Simulation summary

r2SCAN meta-GGA gives half-Heusler MgPtSb an unscreened intraband plasma energy of 6.26 eV, an energy of the lowest plasmon mode of 2.15 eV, an extent of the optically clear region above the plasmon energy of 0.00 eV, a plasmonic figure of merit −ε′/ε″ at 633 nm of 1.0, a solar absorptance of an opaque sample of 40 % and a daylight transmission at 10 nm thickness of 73 %.
r²SCAN+rVV10 predicts that ordered Ba2.5Sr0.5Bi2 [C2/m] has an incompressibility of 25 GPa.
r²SCAN+rVV10 predicts that Cs2PaCl7 [C2/c] has a normalized first moment of the occupied Cl 3p projected density of states about the VBM of -1.46 eV.
r2SCAN meta-GGA gives Ca2IrZnN [P4/mmm] a spectral width of the hyperbolic regime of 0.00 eV and an average interband contribution to Im(ε) in the 800–2500 nm range of 34.
HSE06 hybrid DFT predicts that ordered In0.2Al0.8As0.8Sb0.2(11-20) [R3m] (6.2 Å film) has a calculated energy band gap of 0.82 eV.
r2SCAN meta-GGA gives CrV2Te4 [Cm] a Cr 3d PDOS at EF (states/eV/Cr atom) of 0.18, a V 3d PDOS at EF (states/eV/V atom) of 0.73, a Te 5s PDOS at EF (states/eV/Te atom) of 0.007 and a Te 5p PDOS at EF (states/eV/Te atom) of 0.17.
r2SCAN meta-GGA gives the 99Ru Mössbauer spectrum of Zr6Ru5Pt [Immm] a site-averaged isomer shift δIS (rel. to Ru metal) of -0.04 mm/s.
r2SCAN meta-GGA gives Ca2CoRhSn4 [Amm2] an average Bader volume per Ca atom of 14.1 Å^3, an average Bader volume per Co atom of 17.4 Å^3, an average Bader volume per Rh atom of 23.0 Å^3 and an average Bader volume per Sn atom of 26.4 Å^3.
HSE06 + SOC gives p-type carriers in ordered AgAlTe1.5S0.5 [C2] a Seebeck coefficient at 900 K and a carrier concentration of 1e+18 cm⁻³ of 683 uV/K, a Seebeck coefficient at 900 K and a carrier concentration of 1e+19 cm⁻³ of 486 uV/K, a Seebeck coefficient at 900 K and a carrier concentration of 1e+20 cm⁻³ of 298 uV/K and a Seebeck coefficient at 900 K and a carrier concentration of 1e+21 cm⁻³ of 144 uV/K.
HSE06 hybrid DFT gives Mg2CoRhSb2 [Ibam] a calculated energy band gap of 0.00 eV.
r²SCAN+rVV10 with HSE06 band edges gives a substitutional Sb impurity at the Sn site (Sb_Sn) in tin(IV) iodate [P-1] (in equilibrium with the phases into which the crystal would decompose) a defect formation energy at the valence band maximum (q = +1) of -1.72 eV and a defect formation energy at the valence band maximum (q = -1) of 4.23 eV.
r²SCAN+rVV10 with HSE06 band edges gives P-3m1 BaMg2As2(0001) on P42/mnm NiF2(100) a VBM of the film relative to the substrate of 3.52 eV and a CBM of the film relative to the substrate of -0.90 eV.
r2SCAN meta-GGA gives PdCu2Ga2 [C2/m] an E_form of -0.27 eV atom⁻¹.
r²SCAN+rVV10 gives CsGdZnS3 [Cmcm] an energy above the ground-state hull of 0.0 meV/atom, a cohesion energy of 4.43 eV atom⁻¹ and a density of 4.61 g/cm3.
r²SCAN + SOC predicts that electron transport in Lu2TiO5 [C2/c] has a Seebeck coefficient at 900 K and a carrier concentration of 1e+18 cm⁻³ of -825 uV/K, a Seebeck coefficient at 900 K and a carrier concentration of 1e+19 cm⁻³ of -627 uV/K, a Seebeck coefficient at 900 K and a carrier concentration of 1e+20 cm⁻³ of -428 uV/K and a Seebeck coefficient at 900 K and a carrier concentration of 1e+21 cm⁻³ of -231 uV/K.
HSE06 hybrid DFT gives OsSbS [P21/c] a calculated minimum direct band gap of 2.04 eV, a calculated Eg^SOC of 1.81 eV and a calculated lowest direct bandgap including spin-orbit interaction of 1.92 eV. When it is measured, the band gap is 1.2 eV (thermal gap, from data above 700 K, resistivity vs temperature).